La2O2Te in I4/mmm, temperature: 300 | Boltzmann equation in r²SCAN | avg. lattice thermal conductivity (LTC) at room temperature with the r2SCAN meta-GGA: 7.7 W/(m K) | minimum over directions of the lattice thermal conductivity κ_l at room temperature from r2SCAN Boltzmann transport: 3.89 W/(m K) | κ_L,max/κ_L,min at room temperature (r2SCAN, BTE): 2.47 | mean phonon Γ/ω at room temperature (r2SCAN BTE): 1.63 % | ratio of coherence conductivity κ_c to total lattice thermal conductivity κ_L at room temperature (BTE with the r2SCAN functional): 1.47 %
PtGe2O6 in P42/mnm, temperature: 300 | Boltzmann equation in r²SCAN | avg. lattice thermal conductivity (LTC) at room temperature with the r2SCAN meta-GGA: 35.9 W/(m K) | minimum over directions of the lattice thermal conductivity κ_l at room temperature from r2SCAN Boltzmann transport: 31.77 W/(m K) | κ_L,max/κ_L,min at room temperature (r2SCAN, BTE): 1.39 | mean phonon Γ/ω at room temperature (r2SCAN BTE): 0.69 % | ratio of coherence conductivity κ_c to total lattice thermal conductivity κ_L at room temperature (BTE with the r2SCAN functional): 1.19 %